Simulation summary

r²SCAN + SOC gives Rb4HCl2F in P2/m a valence-band spin splitting of 0.00 meV, an α (VB spin splitting) of 0.00 eV Å, a spin splitting Δ_CB of 0.00 meV and a spin-splitting coefficient α for conduction electrons of 0.00 eV Å.
r²SCAN+rVV10 predicts that orthorhombic S in C222_1, orthorhombic has a minimum S–S interatomic distance of 1.98 angstrom.
r²SCAN+rVV10 gives amorphous 56.5SiO2–30.5MgO–13Y2O3 (mol%) (remark: a learned potential made the glass) a density of 3.39 g cm⁻³.
DFT (r2SCAN) gives moskvinite-(Y) (KNa2YSi6O15) (300 K) a phonon thermal conductivity of 1.7 W/(m·K), a lattice thermal conductivity κ_pure of isotopically pure material of 1.7 W/(m·K), a lattice thermal conductivity at a grain size of 100 nm of 1.4 W/(m·K), a thermal diffusivity α (lattice only) of 0.85 mm²/s and a volumetric specific heat at constant volume of 2.02 MJ/(m³ K).